| crystal | symmetry | case | functional | remark | result |
|---|---|---|---|---|---|
| ordered Cs1.5K0.5NpTe3 | C2/m, no. 12 | - | r2SCAN+rVV10 | - | first-neighbor distance r(Np–Te) 3.08 Å; first-neighbor distance r(K–Te) 3.41 Å; first-neighbor distance r(Cs–Te) 3.65 Å |
| LaMg9Ga3 | C2/m | - | DFT-r2SCAN | - | elastic shear modulus 31.9 GPa; Young's modulus 78.2 GPa; ν 0.23; mass per unit volume 3.35 g cm⁻³; bulk modulus 47.9 GPa; universal elastic anisotropy (AU) 0.18 |
| C6H8CdN10O4 (001) | C2/c, no. 15 | H termination above H, C, a half-occupied layer of N, O, CNH, C, 2 N and H | r2SCAN+rVV10 | - | γ_surf 0.2 J/m2 |
| Nb5W3 | P4/mmm, no. 123 | - | DFT-r2SCAN | - | stiffness matrix element C11 350 GPa; stiffness matrix element C12 154 GPa; stiffness matrix element C13 159 GPa; stiffness matrix element C33 333 GPa; stiffness matrix element C44 37.8 GPa; stiffness matrix element C66 34.6 GPa |
| LaYTe2N6 | Amm2, no. 38 | - | PET-OMAD-S (machine-learned potential) | without LO-TO splitting | ω_max(Γ) 741 cm⁻¹ |
| ordered Cd0.5Zn0.5Se | Pmn2_1, no. 31 | mobile electrons | HSE06+SOC | - | Seebeck coefficient at 600 K and a carrier concentration of 1e+18 cm⁻³ -322 μV/K; Seebeck coefficient at 600 K and a carrier concentration of 1e+19 cm⁻³ -144 μV/K; Seebeck coefficient at 600 K and a carrier concentration of 1e+20 cm⁻³ -43 μV/K |
| α-hexacelsian (barium aluminum silicate) | - | - | DFT-r2SCAN | - | electron effective mass 0.51 m₀ |
| BaP2 | C2/m, no. 12 | - | r2SCAN+rVV10 | - | me* (DOS) 1.9 m₀; conduction band effective density of states Nc at room temperature 6.4e+19 cm⁻³; energy separation to the next conduction band 2.18 eV; effective mass of holes 0.46 m₀; density of states effective mass of holes 1.9 m₀; 300 K effective density of valence-band states NV 6.3e+19 cm⁻³ |
| InOsO4 | P2/c, no. 13 | - | DFT-r2SCAN | not an altermagnet | current spin polarization along the optimal direction 0.00 %; largest altermagnetic band splitting 0.00 eV; avg. altermagnetic splitting ΔE_avg 0.000 eV |
| Y4RuCo | I422 | - | DFT-r2SCAN | - | electronic DOS in a window of about ±0.4 eV centered on the Fermi energy 0.971 states/eV per atom |
| MoTcC2 | R-3m, no. 166 | - | DFT-r2SCAN | - | bulk modulus B0 364 GPa |
| La2IrPdCu | P4/nmm, no. 129 | - | DFT-r2SCAN | - | bare conduction-electron plasma energy Ep 3.25 eV; unscreened plasma energy (minimum over polarisation directions) 1.87 eV; lowest plasmon energy 10.82 eV; solar absorptance at zero transmittance 45 %; light transmittance τv of a 10 nm layer 23 %; bandwidth of hyperbolic dispersion 0.00 eV |
| TiMnP | Pnma, no. 62 | - | DFT-r2SCAN | - | ΔHf -1.1 eV per atom |
| LiCd2InTe4 (100) | I-4, no. 82 | - | DFT-r2SCAN | - | γ_surf 0.5 J/m2 |
| NaCaBr3 | R-3 | - | r2SCAN+rVV10 | - | calculated direct band gap 5.32 eV |
| Pd3Te2 (100) | Cmcm, no. 63 | 7.8-Å-thick slab | DFT-r2SCAN | - | E_vac − EF 4.8 eV |